Simulation summary

Compound & Space group & Theory & Result \\
\hline
tetragonal Cu₂LaO₄Sb₂Se₂ & I4/mmm & r2SCAN+rVV10 & 4p-projected local density of states at the Fermi level per eV per selenium atom 0.54 \\
orthorhombic Al₂Sc₂Zr & Cmcm & r2SCAN & 3d-projected local density of states at the Fermi level per eV per scandium atom 0.27; 4d-projected local density of states at the Fermi level per eV per zirconium atom 0.43; 3p-projected local density of states at the Fermi level per eV per aluminum atom 0.15 \\
monoclinic Cl₂H₂I & C2/c & r2SCAN+rVV10 & 1s-projected local density of states at the Fermi level per eV per hydrogen atom 0.00; 5p-projected local density of states at the Fermi level per eV per iodine atom 0.33; 3p-projected local density of states at the Fermi level per eV per chlorine atom 0.002 \\
orthorhombic Al₈Ir₂Zn₃ & Cmmm & r2SCAN & 5d-projected local density of states at the Fermi level per eV per iridium atom 0.26; 3d-projected local density of states at the Fermi level per eV per zinc atom 0.016; 3p-projected local density of states at the Fermi level per eV per aluminum atom 0.33 \\
orthorhombic Ag₄Ba₂Sn₅ & Immm & r2SCAN & 5d-projected local density of states at the Fermi level per eV per barium atom 0.46; 4d-projected local density of states at the Fermi level per eV per silver atom 0.049; 5s-projected local density of states at the Fermi level per eV per tin atom 0.083; 5p-projected local density of states at the Fermi level per eV per tin atom 0.51 \\
Sr5Cu2Zn5 & C2/m & r2SCAN & 4d-projected local density of states at the Fermi level per eV per strontium atom 0.75; 3d-projected local density of states at the Fermi level per eV per copper atom 0.055; 3d-projected local density of states at the Fermi level per eV per zinc atom 0.005 \\
orthorhombic CrMo₂V₂ & Cmcm & r2SCAN & 3d-projected local density of states at the Fermi level per eV per vanadium atom 0.57; 4d-projected local density of states at the Fermi level per eV per molybdenum atom 0.28; 3d-projected local density of states at the Fermi level per eV per chromium atom 0.54 \\
monoclinic Ca₂InLaTe₄ & P2/m & r2SCAN+rVV10 & 3d-projected local density of states at the Fermi level per eV per calcium atom 0.022; 5d-projected local density of states at the Fermi level per eV per lanthanum atom 0.079; 4f-projected local density of states at the Fermi level per eV per lanthanum atom 0.003; 5s-projected local density of states at the Fermi level per eV per indium atom 0.064; 5p-projected local density of states at the Fermi level per eV per indium atom 0.001; 5s-projected local density of states at the Fermi level per eV per tellurium atom 0.001 \\
monoclinic Ag₂PdY₈ & C2/m & r2SCAN & 4d-projected local density of states at the Fermi level per eV per yttrium atom 0.90; 4d-projected local density of states at the Fermi level per eV per palladium atom 0.34; 4d-projected local density of states at the Fermi level per eV per silver atom 0.051 \\
orthorhombic CaSn₂ & Cmmm & r2SCAN & 3d-projected local density of states at the Fermi level per eV per calcium atom 0.25; 5s-projected local density of states at the Fermi level per eV per tin atom 0.064; 5p-projected local density of states at the Fermi level per eV per tin atom 0.34 \\
orthorhombic In₂Pd₅Zn & Pbam & r2SCAN & 4d-projected local density of states at the Fermi level per eV per palladium atom 0.12; 3d-projected local density of states at the Fermi level per eV per zinc atom 0.005; 5s-projected local density of states at the Fermi level per eV per indium atom 0.081; 5p-projected local density of states at the Fermi level per eV per indium atom 0.28 \\
CaLa2Ga2 & P4/mbm & r2SCAN & 3d-projected local density of states at the Fermi level per eV per calcium atom 0.45; 5d-projected local density of states at the Fermi level per eV per lanthanum atom 0.92; 4f-projected local density of states at the Fermi level per eV per lanthanum atom 0.096; 4s-projected local density of states at the Fermi level per eV per gallium atom 0.008; 4p-projected local density of states at the Fermi level per eV per gallium atom 0.76 \\
triclinic AsBMg₂Pd₆ & P1̄ & r2SCAN & 4d-projected local density of states at the Fermi level per eV per palladium atom 0.23; 2p-projected local density of states at the Fermi level per eV per boron atom 0.32; 4s-projected local density of states at the Fermi level per eV per arsenic atom 0.057; 4p-projected local density of states at the Fermi level per eV per arsenic atom 0.64 \\
YHf4N6 & Cmcm & r2SCAN & 4d-projected local density of states at the Fermi level per eV per yttrium atom 0.089; 5d-projected local density of states at the Fermi level per eV per hafnium atom 0.19; 2p-projected local density of states at the Fermi level per eV per nitrogen atom 0.029 \\
CaNiAl3 & P21/m & r2SCAN & 3d-projected local density of states at the Fermi level per eV per calcium atom 0.44; 3d-projected local density of states at the Fermi level per eV per nickel atom 0.38; 3p-projected local density of states at the Fermi level per eV per aluminum atom 0.33 \\
Sc2Sn & P63/mmc & r2SCAN & 3d-projected local density of states at the Fermi level per eV per scandium atom 0.58; 5s-projected local density of states at the Fermi level per eV per tin atom 0.010; 5p-projected local density of states at the Fermi level per eV per tin atom 0.080 \\